Within DFT (PBEsol), ZrSiO4 [P2] is found to have a volume of the conventional unit cell (Z = 3) of 303.7 Å³. Within r²SCAN+U, FeVSiO5 [P4122] is found to have a cell volume V of 359.4 Å³, a number of atoms in the cell of 32 and a volume per atom of 11.23 Å³. In4PN3 [P-43m, No. 215] was studied in DFT (r2SCAN), where its unit cell volume (8 atoms) equals 143.0 Å³. Within hybrid DFT (HSE06), CuGaS2 (copper gallium disulfide) [Cm, No. 8] is found to have a unit cell volume of 456.2 Å³, a number of formula units Z of 6 and a volume per atom of 19.01 Å³. Within PET-MAD-S 1.6 (machine-learned potential), In3AlAs3Sb [Pm, No. 6] is found to have a cell volume V of 228.0 Å³, a number of formula units Z of 1 and a volume per atom of 28.51 Å³. indium aluminum nitride (InAlN2) [P3m1, No. 156] was studied in DFT (PBEsol), where its cell volume equals 51.61 Å³ and its number of formula units Z equals 1. Within DFT (r2SCAN), Pb4SnS3TeSe [Imm2, No. 44] (remark: doubtful: the cells may differ in a second way, such as a distortion that only some of them made, so their differences needn't come from the stated change) is found to have a conventional cell volume of 573.2 Å³, a number of formula units Z of 2 and a volume per atom of 28.66 Å³. Within MACE-MPA-0 (machine-learned potential), Fe4CoPb2 intermetallic [R-3m, No. 166] is found to have a unit cell volume (hexagonal axes, 21 atoms) of 324.9 Å³. Within DFT (r2SCAN), Pd2PtZn9 intermetallic [P-1, No. 2] is found to have a volume of the unit cell of 170.2 Å³ and a number of formula units Z of 1. Cs2SnO3 (cesium stannate) [Cmcm, No. 63] was studied in vdW-DF-cx, where its unit-cell volume equals 502.3 Å³, its number of atoms in the cell equals 24 and its volume per atom equals 20.93 Å³. PrNdO2S [P3m1, No. 156] was studied in DFT (r2SCAN), where its cell volume equals 94.75 Å³, its number of formula units Z equals 1 and its volume per atom equals 18.95 Å³. Within rev-vdW-DF2, LiO2Cl [Cmcm] is found to have a unit-cell volume of 226.8 Å³ and a number of atoms in the cell of 16. Mg2CdZn3O6 [P3m1] was studied in PET-OMat-S (machine-learned potential), where its cell volume V equals 126.9 Å³ and its number of formula units Z equals 1. Within r²SCAN+rVV10, Tl2TeCl6 [Fm-3m, No. 225] is found to have a cell volume V (Z = 4) of 1001 Å³ and a volume per atom of 27.80 Å³. Within MACE-MPA-0 (machine-learned potential), MgCo2O4 [Fd-3m] is found to have a volume of the conventional unit cell of 559.9 Å³ and a number of formula units Z of 8. Within DFT (PBEsol), Sc2Ni2In [Cmmm] is found to have a unit cell volume of 169.7 Å³ and a number of atoms in the cell of 10.